Computed values

Within Boltzmann equation in r2SCAN+U, Cu3WO6 [Pa-3] (temperature: 300) (remark: without scattering by spins) is found to have a κ<sub>l</sub>,avg at T = 300 K from r²SCAN+U of 1.60 W/m·K, a r2SCAN+U BTE phonon thermal conductivity κ<sub>ph</sub> in the direction of poorest heat conduction at 300 K of 1.60 W/m·K and a κ<sub>lat</sub> anisotropy ratio (max/min) at 300 K from BTE calculations using r2SCAN with a Hubbard U correction of 1.00.
Ag<sub>3</sub>NiCoMnO<sub>6</sub> [C2, #5] (temperature: 300) was studied in Boltzmann equation in r2SCAN+U (remark: without scattering by spins), where its κ<sub>l</sub>,avg at T = 300 K from r²SCAN+U equals 27.1 W/m·K, its r2SCAN+U BTE phonon thermal conductivity κ<sub>ph</sub> in the direction of poorest heat conduction at 300 K equals 23.45 W/m·K and its κ<sub>lat</sub> anisotropy ratio (max/min) at 300 K from BTE calculations using r2SCAN with a Hubbard U correction equals 1.39.